At the r2SCAN meta-GGA level, Zn2SiS4 in I-4 shows a unit cell volume (14 atoms) of 280.6 Å³.

According to r2SCAN meta-GGA, LaAuO2 in P6_3/mmc has a conventional cell volume of 155.1 Å³ and a number of atoms in the cell of 8.

At the r²SCAN+SOC level, TaRu3In2 in P4/mmm shows a volume of the conventional unit cell of 96.99 Å³, a number of formula units Z of 1 and a volume per atom of 16.16 Å³.

According to optB86b-vdW, In4Ga2PSb5 in P3m1 has a unit cell volume of 381.3 Å³, a number of formula units Z of 1 and a volume per atom of 31.77 Å³.

According to HSE06 hybrid DFT, Rb3ClBr2 in P-3m1 has a cell volume of 243.0 Å³ and a number of atoms in the cell of 6.

According to MACE-MPA-0 (machine-learned potential), Hf2PbAs3 in P-4m2 has a volume of the conventional unit cell (Z = 1) of 124.7 Å³ and a volume per atom of 20.78 Å³.

At the PBE+D3(BJ) level, HfZrBr8 in P2 shows a unit cell volume of 322.9 Å³ and a number of formula units Z of 1.

At the N12 level, RhCu5 in P2/m shows a cell volume (6 atoms) of 72.02 Å³.

At the r2SCAN meta-GGA level, CaN8 in Im-3m shows a volume of the conventional unit cell (18 atoms) of 344.2 Å³.

According to SCAN, SrYNO in P4/mmm has a cell volume V (4 atoms) of 63.34 Å³.

According to r2SCAN meta-GGA, KTh2V3O12 in Fddd has a cell volume V of 2157 Å³ and a number of atoms in the cell of 144.

According to HSE06 hybrid DFT, Sr2SnPbSi in Pm has a unit cell volume (5 atoms) of 157.0 Å³.

According to PET-OMat-S (machine-learned potential), alpha-gallium oxide in R-3c has a conventional cell volume (hexagonal axes, Z = 6) of 303.0 Å³ and a volume per atom of 10.10 Å³.

According to r²SCAN+rVV10, BaTeSe3 in Pnma has a cell volume of 598.6 Å³ and a number of formula units Z of 4.

At the r2SCAN meta-GGA level, WPt5 in Cmmm shows a volume of the unit cell (12 atoms) of 183.8 Å³.

According to N12, MgZnS2 in R-3m has a unit cell volume (hexagonal axes) of 266.8 Å³ and a number of formula units Z of 3.

According to HSEsol, Cs2HgIBr3 in P2_1/m has a unit cell volume (14 atoms) of 597.5 Å³ and a volume per atom of 42.68 Å³.

According to r²SCAN0, HoAu3 in Pmmn has a unit cell volume of 154.9 Å³, a number of formula units Z of 2 and a volume per atom of 19.36 Å³.

At the PET-MAD-S 1.6 (machine-learned potential) level, CdZrAg in P63/mmc shows a conventional cell volume of 119.8 Å³ and a number of atoms in the cell of 6.

According to WC, palladium in Fm-3m has a cell volume V (4 atoms) of 58.79 Å³.

According to HSE06 hybrid DFT, alpha-Ta2C in P-3m1 has a unit cell volume (3 atoms) of 41.23 Å³.

According to PET-MAD-S 1.6 (machine-learned potential), HfAl2 in P6/mmm has a unit-cell volume (Z = 1) of 52.31 Å³ and a volume per atom of 17.44 Å³.

According to r2SCAN meta-GGA, BaB5C2N2H3 in Cm has a cell volume (Z = 2) of 262.3 Å³ and a volume per atom of 10.09 Å³.

According to r²SCAN+U, RaCr2VO6 in Cmc2_1 has a volume of the conventional unit cell (40 atoms) of 579.2 Å³.

At the DFT (PBEsol) level, AlB3N2P2 in Cm shows a cell volume (16 atoms) of 160.2 Å³.

According to HSE06 hybrid DFT, Fe6BGe2 in P-62m (remark: doubtful: the cells may be in different spin or electronic states, so their differences needn't come from the stated change) has a conventional cell volume (Z = 1) of 108.4 Å³ and a volume per atom of 12.04 Å³.

According to r²SCAN+rVV10, Zr2InCBi in P-3m1 has a cell volume (10 atoms) of 213.6 Å³ and a volume per atom of 21.36 Å³.

At the r2SCAN meta-GGA level, LaMgNi2As2 in P-3m1 shows a volume of the conventional unit cell of 103.9 Å³ and a number of formula units Z of 1.

At the SevenNet-0 (machine-learned potential) level, Pb3Hf2TiO9 in P3m1 shows a cell volume of 209.7 Å³ and a number of atoms in the cell of 15.

According to OFR2, TaCu in Cmcm has a unit cell volume of 117.0 Å³ and a number of formula units Z of 4.

At the r2SCAN meta-GGA level, K2Ag3Au3S4 in P-3m1 shows a unit-cell volume of 325.0 Å³ and a number of atoms in the cell of 12.

According to SevenNet-0 (machine-learned potential), AcCdPO in P4/nmm has a unit-cell volume of 171.5 Å³, a number of atoms in the cell of 8 and a volume per atom of 21.43 Å³.